AgHS (space group Aem2), 2D slab, 1 layer
functional: rVV10
cleavage energy: 0.38 J/m2

TlPu2O6 (space group P-31m)
functional: r2SCAN
electron mass (in the ab plane): 1.8 m_e
electron mass (along c): 2.7 m_e